{"compound": "Au2YBaSb2", "space_group": "P-3m1", "method": "r2SCAN+rVV10", "volume-specific absorption cross-section σ_abs/V of a small sphere in H₂O (400–700 nm) [μm²/μm³]": 16, "volume-specific absorption cross-section σ_abs/V of a small sphere in H₂O (700–1350 nm) [μm²/μm³]": 3.0}